Calculated properties

| Formula | Symmetry | Case | experiment | Theory | Remark | Result |
|---|---|---|---|---|---|---|
| Ti5CuBi3 | P63/mcm, hexagonal | - | - | DFT-r2SCAN | - | absorption cross section per unit volume of a small sphere in water from 400 to 700 nm 15 μm²/μm³; absorption cross section per unit volume of a small sphere in water from 700 to 1350 nm 5.4 μm²/μm³ |
| BeZnSeTe | R3m, rhombohedral | - | - | DFT-HSE06 | - | cell volume per atom 23 Å³ per atom |
| GdCuCd(10-10) surface | P-62m, hexagonal | film thickness 6.4 Å | - | DFT-r2SCAN | - | surface energy 1.3 J/m² |
| monetite (CaHPO4) | P1, triclinic | CB electrons | - | r2SCAN + SOC | - | Seebeck coefficient at 900 K and a carrier concentration of 1e+18 cm⁻³ -557 uV/K; Seebeck coefficient at 900 K and a carrier concentration of 1e+19 cm⁻³ -360 uV/K; Seebeck coefficient at 900 K and a carrier concentration of 1e+20 cm⁻³ -174 uV/K |
| BaAg4Al6 | P-6m2, hexagonal | - | - | DFT-r2SCAN | - | electric field gradient Vzz at Ba -5.54 ×10²¹ V/m²; EFG asymmetry (Ba) 0.00; magnitude of CQ(Ba) 31.6 MHz; highest Ba NQR frequency 15.8 MHz |
| zinc-blende ZnSe | F-43m | interstitial Zn, in the growth that favours it most | - | r2SCAN with HSE06 band edges | further charges may be stable | E_form (EF at midgap) 1.67 eV |
| ordered KCaAs0.5P0.5 | P4mm, tetragonal | - | - | r2SCAN+rVV10 | - | hull distance 1 meV/atom; cohesive energy of the solid 3.15 eV atom⁻¹; density 2.30 g/cm^3 |
| Sc5InGaN7 | R3m, rhombohedral | - | - | DFT-PBEsol | doubtful: the gap is so narrow that the bands may be inverted | effective mass of electrons 0.29 m_0 |
| TiPt2S3Se3 | Cm, monoclinic | -2.25% (001) biaxial strain | - | rVV10 | - | cell volume per atom 21 Å³ per atom |
| CsAgBaBr4 | P21/m | - | - | r2SCAN+rVV10 | - | electron m* at 2° relative to the c axis 0.39 m_0; electron effective mass along the b axis 0.40 m_0; effective mass of electrons at an angle of 2° to the normal of the (100) plane 0.46 m_0 |
| modified-fluorite RuO2 | - | - | bulk modulus 399 GPa (cubic Pa-3) | rev-vdW-DF2 | - | bulk modulus B0 295 GPa |
| Sr2ZnReO6 | P21/c, monoclinic | - | - | DFT-r2SCAN | - | magnetization 0.094 T |
| NiPt2Zn | P4/mmm | - | - | v2-sregTM | doubtful: the cells may be in different spin or electronic states, so their differences needn't come from the stated change | DOS within ~0.4 eV of EF 0.919 states/eV per atom |
| MgHf2O5 | Cmcm, orthorhombic | O vacancy, Wyckoff site 8f, x = 0, y = 0.05, z = 0.11 | - | r2SCAN with HSE06 band edges | further charges may be stable | spectral width of the emission at T = 300 K (h⁺ capture, initial q = +1) 0.71 eV |
| Ti6Ir7Al16 | Fm-3m, cubic | - | - | DFT-r2SCAN | - | density 7.78 g/cm^3 |
| Ni4ZnSn | C2/m | - | - | DFT-r2SCAN | - | density of states at the Fermi level 0.62 per eV per atom |
| 4H-CdBr2(0001) on hexagonal BN(0001) | - | - | - | r2SCAN+rVV10 | - | ideal work of separation 0.27 J/m²; minimum interfacial distance 3.46 angstrom; interfacial dipole 0.16 eV |
| In5GaSe6 | Cm, monoclinic | +2% biaxial strain parallel to (001), zero out-of-plane strain | - | HSE06+D3 | - | computed band gap 0.9 eV |
| Hf4C2SbTe | P-6m2, hexagonal | - | - | DFT-r2SCAN | metallic, and in good metals electrons carry most of the heat | κel at 300 K from the Wiedemann–Franz relation 27 W/(m·K); Pugh's ductility index (B/G) 1.79; compressional wave velocity 4.77 km s⁻¹; speed of sound (transverse waves) 2.70 km s⁻¹; vm 3.00 km s⁻¹; Debye temperature 345 K; κph,min 0.84 W/(m·K) |
| KCuCdS2 | P2/c, monoclinic | - | - | DFT-HSE06 | - | computed smallest direct gap 3.52 eV; computed band gap with SOC 3.19 eV |
| Ca(SCN)2 | C2/c | F on S's site | - | DFT-HSE06 | - | (-/+) level relative to the valence band maximum 1.00 eV; (-/+) level's depth below the conduction band minimum 3.59 eV |
| Ba2PrSbO6 | R-3, rhombohedral | - | - | DFT-r2SCAN | 4f moments left out | magnetization M 0.0 μB/atom |
| ZrPdP | P-62m | - | - | DFT-r2SCAN | - | mean Zr Bader volume 13.7 Å3; mean Pd Bader volume 17.0 Å3; mean P Bader volume 17.4 Å3 |
| NbPdAu | I4mm, tetragonal | - | - | DFT-r2SCAN | - | EFG asymmetry (Nb) 0.00; electric field gradient Vzz at Pd 1.56 ×10²¹ V/m²; EFG asymmetry (Pd) 0.00 |